PuSmRb2Te4 (space group P2/m) was studied in r2SCAN+rVV10 (remark: 4f levels left out), where its energy above hull equals 0.0 meV/atom, its density equals 5.84 g/cm³ and its net moment without 4f moments equals 0.00 μB per formula unit.